DFT results

| Crystal | Functional | Remark | Allen-Feldman thermal conductivity at 300 K [W/(m K)] | Thermal diffusivity at 300 K [mm²/s] |
|---|---|---|---|---|
| amorphous Si68Ba16Al10P6 oxide | r²SCAN+rVV10 | a learned potential made the glass; this method failed its lab check; its conductivities tend to be low | 0.723 | 0.414 |
| non-crystalline silicon barium oxide (Ba/(Si+Ba) = 0.33) | r²SCAN+rVV10 | a learned potential made the glass; this method failed its lab check; its conductivities tend to be low | 0.546 | 0.304 |
| non-crystalline SiAlON (22.2 at.% Si, 14.8 at.% Al, 56.1 at.% O and 6.9 at.% N) | r²SCAN+rVV10 | a learned potential made the glass; this method failed its lab check; its conductivities tend to be low | 1.04 | 0.538 |
| non-crystalline silicon potassium sodium oxide (K/(Si+K+Na) = 0.3, Na/(Si+K+Na) = 0.15) | r²SCAN+rVV10 | a learned potential made the glass; this method failed its lab check; its conductivities tend to be low | 0.599 | 0.335 |
| amorphous Si84Mg16 oxynitride with 49% N | r²SCAN+rVV10 | a learned potential made the glass; this method failed its lab check; its conductivities tend to be low | 1.17 | 0.570 |
| amorphous Sb26Te74 | r²SCAN+rVV10 | a learned potential made the glass; this method failed its lab check; its conductivities tend to be low | 0.165 | 0.144 |
| amorphous Sn72Ga28 oxide | r²SCAN+rVV10 | a learned potential made the glass; this method failed its lab check; its conductivities tend to be low | 0.840 | 0.338 |
| non-crystalline Li2O/Nb2O5-doped TeO2 (10 mol% Li2O and 10 mol% Nb2O5) | r²SCAN+rVV10 | a learned potential made the glass; this method failed its lab check; its conductivities tend to be low | 0.535 | 0.255 |